First-principles data

Crystal	Symmetry	Method	Result
Co1 Pt3	#139	PBEsol+DMFT	γ 55.44 mJ/(mol K²)
Na1 Sb2 Te6 Tl3	#12	r2SCAN+rVV10	energy above the convex hull 38 meV atom⁻¹; atomization energy per atom 2.72 eV atom⁻¹; N(EF) 0.44 per eV per atom; band value of the electronic specific heat coefficient 12.5 mJ/(mol K²); mass per unit volume 7.16 g cm⁻³; formation energy E_f calculated with spin–orbit coupling (SOC) -0.297 eV atom⁻¹
Ca12 Cu6 In1	#204	r2SCAN	energy above the convex hull 43 meV atom⁻¹; atomization energy per atom 2.78 eV atom⁻¹; N(EF) 0.76 per eV per atom; band value of the electronic specific heat coefficient 34.2 mJ/(mol K²); mass per unit volume 2.99 g cm⁻³
Ru5 Ta4 Zn1	#123	r2SCAN	energy above the convex hull 46 meV atom⁻¹; atomization energy per atom 6.89 eV atom⁻¹; N(EF) 0.62 per eV per atom; band value of the electronic specific heat coefficient 14.5 mJ/(mol K²); mass per unit volume 14.05 g cm⁻³; formation energy E_f calculated with spin–orbit coupling (SOC) -0.420 eV atom⁻¹
In1 Na3 O3	#14	r2SCAN, quasi-harmonic to first order, at constant pressure, with the electrons' part, if any	heat capacity at constant pressure at 300 K (r2SCAN) 154.0 J/(mol K)
Cr3Sn	Pm-3n	PBEsol+DMFT	γ 13.100 mJ/(mol K²)
Ti6CuTeSe	P-6	PBEsol+DMFT	γ 15.498 mJ/(mol K²)
Ca1 Cu1 Sb1	#194	r2SCAN	phonon entropy Sph(50 K) 15.0 J/(mol K); phonon entropy Sph(100 K) 44.1 J/(mol K); phonon entropy Sph(200 K) 87.9 J/(mol K); phonon entropy Sph(298 K) 116.1 J/(mol K); phonon entropy Sph(600 K) 167.1 J/(mol K); phonon entropy Sph(1000 K) 205.2 J/(mol K)